DFT results

monoclinic TiReSn2S8 (space group C2/m, monoclinic)
functional: DFT-HSE06
lowest optical phonon at the zone centre (negative if imaginary): -115.1 cm⁻¹